PET-OMat-S (machine-learned potential) gives NbTaP2 (Pc) a cell volume V of 128.3 Å³ and a number of formula units Z of 2.
AM05 predicts that GaInAsBi (R3m) has a cell volume V (hexagonal axes, 12 atoms) of 360.8 Å³.
PET-OMat-S (machine-learned potential) gives In2GaPSb2 (Cm) a cell volume V (12 atoms) of 367.8 Å³.
r2SCAN meta-GGA predicts that Pt2CoGa (I4/mmm) has a cell volume V (Z = 2) of 111.6 Å³ and a volume per atom of 13.95 Å³.